Simulation summary

* LiAsO3 [C2/c, no. 15]: r2SCAN+D4 unit cell volume (Z = 8) 455.6 Å³
* β-tin Ge [I41/amd, no. 141]: r2SCAN+rVV10 unit cell volume (4 atoms) 73.62 Å³, volume per atom 18.41 Å³
* TaFeIrZn [F-43m, no. 216]: MACE-MPA-0 (machine-learned potential) unit cell volume (Z = 4) 228.1 Å³
* CdUO4 [Cmmm, no. 65]: DFT (r2SCAN) unit cell volume 171.0 Å³, number of atoms in the cell 12
* La4Ni3O8 [I4/mmm]: r2SCAN+U unit cell volume (Z = 2) 415.8 Å³
* Os2Si3 [Pbcn, no. 60]: r2SCANh unit cell volume 555.6 Å³, number of formula units Z 8
* Na2Be4(B2O5)(BO3)2 [P1]: SCAN unit cell volume (Z = 8) 1591 Å³, volume per atom 9.470 Å³
* Sr3HfFe2O9 [P-3m1, no. 164]: SevenNet-0 (machine-learned potential) unit cell volume 189.8 Å³, number of formula units Z 1
* AsO2 [Im-3m, no. 229]: r2SCAN+D3(BJ)-ATM unit cell volume 404.6 Å³, number of atoms in the cell 36, volume per atom 11.24 Å³
* antifluorite Rb2S: DFT (LDA) unit cell volume 425.9 Å³, number of atoms in the cell 12
* Si2GeSn [Pmm2, no. 25]: DFT (PBE) unit cell volume 99.41 Å³, number of formula units Z 1
* ScZrFeGe2 [C2/m, no. 12]: GAM unit cell volume 335.0 Å³, number of atoms in the cell 20, volume per atom 16.75 Å³
* ordered Al0.5Ga0.5P [P3m1, no. 156]: GFN1-xTB (tight binding) unit cell volume 87.68 Å³, number of atoms in the cell 4, volume per atom 21.92 Å³
* ZrMo2Si6 [C222, no. 21]: PET-MAD-S 1.6 (machine-learned potential) unit cell volume (18 atoms) 255.7 Å³
* Ga4AlAs2PSb2 [Cm]: DFT (LDA) unit cell volume 480.0 Å³, number of formula units Z 2, volume per atom 24.00 Å³
* Sn3CSi12 [I-4m2, no. 119]: DFT (r2SCAN) unit cell volume 676.6 Å³, number of atoms in the cell 32